Computed values

triclinic CaCr4P4O16 (P1)
functional: r²SCAN+U
effective valence band density of states (300 K): 4.1e+20 per cm³
energy separation to the next valence band of the same spin: 0.31 eV
absolute VBM↑–VBM↓ separation: 0.05 eV

triclinic Mo6NaBr13 (P-1)
functional: r²SCAN+U+rVV10
effective valence band density of states (300 K): 7.1e+20 per cm³
energy separation to the next valence band of the same spin: 0.00 eV
absolute VBM↑–VBM↓ separation: 0.01 eV

Gd2Te4SO14 (P-1)
functional: r2SCAN
effective valence band density of states (300 K): 5.3e+20 per cm³
energy separation to the next valence band of the same spin: 0.00 eV
absolute VBM↑–VBM↓ separation: 0.02 eV

monoclinic C20H12CuN2O4 (C2/c)
functional: r²SCAN+rVV10
effective valence band density of states (300 K): 9.1e+20 per cm³
energy separation to the next valence band of the same spin: 0.00 eV
absolute VBM↑–VBM↓ separation: 0.55 eV

LiAgPu2Se4 (P2/m)
functional: r2SCAN
effective valence band density of states (300 K): 1.3e+19 per cm³
energy separation to the next valence band of the same spin: 0.21 eV
absolute VBM↑–VBM↓ separation: 0.83 eV

rhombohedral UY3Rb4Te8 (R-3m)
functional: r²SCAN+rVV10
effective valence band density of states (300 K): 2e+20 per cm³
energy separation to the next valence band of the same spin: 0.00 eV
absolute VBM↑–VBM↓ separation: 1.28 eV

monoclinic LaFe4Cm3O12 (Pm)
functional: r²SCAN+U
effective valence band density of states (300 K): 4.8e+20 per cm³
energy separation to the next valence band of the same spin: 0.00 eV
absolute VBM↑–VBM↓ separation: 0.05 eV

trigonal PuLiKBr6 (P-31c)
functional: r²SCAN+rVV10
effective valence band density of states (300 K): 1e+20 per cm³
energy separation to the next valence band of the same spin: 0.00 eV
absolute VBM↑–VBM↓ separation: 0.44 eV

triclinic C32H30CoN2O10 (P-1)
functional: r²SCAN+rVV10
effective valence band density of states (300 K): 4e+20 per cm³
energy separation to the next valence band of the same spin: 0.02 eV
absolute VBM↑–VBM↓ separation: 0.54 eV

orthorhombic C4H4N2NiO10V4 (Cmcm)
functional: r²SCAN+rVV10
effective valence band density of states (300 K): 4.7e+20 per cm³
energy separation to the next valence band of the same spin: 0.00 eV
absolute VBM↑–VBM↓ separation: 1.76 eV

tetragonal AmFr2Br4 (I4/mmm)
functional: r²SCAN+rVV10
effective valence band density of states (300 K): 2.1e+20 per cm³
energy separation to the next valence band of the same spin: 0.00 eV

trigonal NpGaCaCl6 (P-31c)
functional: r²SCAN+rVV10
effective valence band density of states (300 K): 1.5e+21 per cm³
energy separation to the next valence band of the same spin: 0.00 eV
absolute VBM↑–VBM↓ separation: 1.22 eV

cubic NbMnTl6S8 (P-43m)
functional: r²SCAN+rVV10
effective valence band density of states (300 K): 9.5e+18 per cm³
energy separation to the next valence band of the same spin: 0.00 eV
absolute VBM↑–VBM↓ separation: 1.52 eV

monoclinic lutetium nickelate
functional: r²SCAN+U
effective valence band density of states (300 K): 4.3e+19 per cm³
energy separation to the next valence band of the same spin: 0.00 eV
absolute VBM↑–VBM↓ separation: 0.68 eV

KLiNpBr5 (C2/c)
functional: r²SCAN+rVV10
effective valence band density of states (300 K): 2.2e+20 per cm³
energy separation to the next valence band of the same spin: 0.00 eV
absolute VBM↑–VBM↓ separation: 2.11 eV

monoclinic U2PaK2S6 (C2/m)
functional: r²SCAN+rVV10
effective valence band density of states (300 K): 7.5e+20 per cm³
energy separation to the next valence band of the same spin: 0.00 eV
absolute VBM↑–VBM↓ separation: 2.68 eV